Ti8AlC4 (I4/m)
functional: r2SCAN+DMFT at 600 K with a fixed double counting, paramagnetic
band gap of the paramagnetic state from DMFT: 0.0 eV
correlation-induced mass enhancement calculated with DMFT: 1.13
instantaneous local moment (DFT+DMFT): 1.561 μ_B

magnesium dimolybdate (#148)
functional: HSE06
calculated energy band gap: 5.4 eV

Er₃Pd₂CuIn₃ (#189)
functional: r2SCAN
enthalpy of formation: -0.8 eV atom⁻¹

CdVO₃ (#63)
functional: r2SCAN+U
B0: 108 GPa

Ti₃W(PO₄)₆ (#146), self-trapped electron polaron
functional: r2SCAN
self-trapping energy EST: 0.80 eV
energy level below the conduction band minimum: 1.64 eV
strain energy of the distorted lattice: 0.84 eV

CoPtNi6Si8 (Pm), -3% biaxial strain in the (001) plane
functional: r2SCAN+rVV10
electronic DOS in a window of about ±0.4 eV centered on the Fermi energy: 0.256 states/eV per atom

BaGaF₅ (#19)
functional: r2SCAN
electron occupation of the 2p subshell per fluorine atom: 5.7
DOS-weighted average of E − E_VBM over occupied F 2p states: -1.25 eV

K₂ZnGeBr₆ (#146)
functional: r2SCAN + SOC
electronic band gap at the r2SCAN+SOC level: 2.99 eV

Ca2Ge0.875Si0.125O4 (Pnma), random alloy
functional: r2SCAN
energy of mixing: 0.7 meV/atom
ΔH_mix/[x(1 − x)]: 0.043 eV per shared site
ρ: 3.49 g/cc
relative volume deviation from Vegard's law: 0.0 %

Wadsley–Roth Nb₉VO₂₅, CB electrons
functional: r2SCAN + SOC
thermoelectric power (TEP) at 300 K with doping of 1e+18 per cubic centimetre: -590 μV K⁻¹
thermoelectric power (TEP) at 300 K with doping of 1e+19 per cubic centimetre: -392 μV K⁻¹
thermoelectric power (TEP) at 300 K with doping of 1e+20 per cubic centimetre: -190 μV K⁻¹
thermoelectric power (TEP) at 300 K with doping of 1e+21 per cubic centimetre: -23 μV K⁻¹

K₂HgNpCl₆ (#146)
functional: r2SCAN+rVV10
μ0M: 0.099 T

Mn5Rh4Au4Sn (Cmmm)
functional: r2SCAN
ρ: 12.12 g/cc
formation energy with respect to competing phases: 13 meV/atom
cohesive energy: 4.34 eV atom⁻¹
DOS at the Fermi level: 0.28 per eV per atom

Ba₂CuAuSb₂ (#187)
functional: r2SCAN+rVV10
average volume per atom: 30 A^3/atom

lithium manganese(II) phosphate(011) (#63), terminated by Li over 4 O, P and 2 Mn
functional: r2SCAN+U
unoccupied surface-state depth (Ec − Ess): 0.71 eV
mean tensile surface stress (τ11 + τ22)/2: 0.9 N/m

Ca₄Ta₂O₉ (#176)
functional: r2SCAN
me* in the ab plane: 1.6 m_e
electron effective mass along [001]: 9.7 m_e

LiBaScBr₆ (#163)
functional: r2SCAN+rVV10
hole effective mass in the ab plane: 7.6 m_e
m*h,∥c: 3.1 m_e

MoCrGa (I4mm)
functional: r2SCAN
net magnetization: 0.0 μ_B/atom

Ti₂PdPt₉ (#123)
functional: r2SCAN
average QTAIM atomic volume of Ti: 8.7 Å^3
average QTAIM atomic volume of Pd: 14.0 Å^3
average QTAIM atomic volume of Pt: 16.6 Å^3

Ag₂TiF₇ (#15)
functional: r2SCAN shifted to the HSE06 gap
calculated absorption onset energy minus bandgap: 0.08 eV
absorption threshold for vertical transitions at α = 10 μm⁻¹: 1.02 eV

ZrAuGe₂ (#129)
functional: HSE06
calculated energy band gap: 0.0 eV

majindeite (Mg₂Mo₃O₈), rhenium-on-molybdenum substitution
functional: r2SCAN with HSE06 band edges
remark: further charges may be stable
no-phonon line energy for hole trapping by the defect in charge state 0: 1.59 eV
Franck-Condon shift dFC for capture of a hole by a center of charge 0: 0.49 eV
mean energy of the phonons coupled to hole capture by a centre of charge 0: 72 meV
Huang–Rhys factor (lower bound) for hole capture in the 0 charge state: 6.8
ΔEb (classical, nonradiative hole capture, q = 0): 0.62 eV
photoluminescence peak energy for radiative recombination of a valence-band hole with the defect in charge state 0: 1.10 eV

polonium(II) sulfide (#1), neutral missing polonium atom (1-fold site), 24-atom supercell, S-rich conditions
functional: HSE06
remark: doubtful: it includes the strain energy of another functional's geometry
defect formation energy: 1.8 eV

La₆Si₂Te₃S (#12)
functional: r2SCAN+rVV10
B0: 62 GPa

Ag₂ZnGeTe₄ (#82), p-type carriers
functional: r2SCAN + SOC
remark: The undoped crystal's own electrons and holes change the coefficient by 10 μV/K or more up to 10¹⁹ per cm³ at 600 K and up to 10¹⁹ at 900 K, and the second set's often at heavier doping and lower temperature too. Those values, of which some even have their sign reversed, hang on the gap, and on giving electrons and holes the same relaxation time. r2SCAN usually makes a gap too narrow. HSE06 gives these bands a gap of 0.72 eV
thermoelectric power (TEP) at 900 K with doping of 1e+18 per cubic centimetre: -14 μV K⁻¹
thermoelectric power (TEP) at 900 K with doping of 1e+19 per cubic centimetre: 154 μV K⁻¹
thermoelectric power (TEP) at 900 K with doping of 1e+20 per cubic centimetre: 213 μV K⁻¹
thermoelectric power (TEP) at 900 K with doping of 1e+21 per cubic centimetre: 89 μV K⁻¹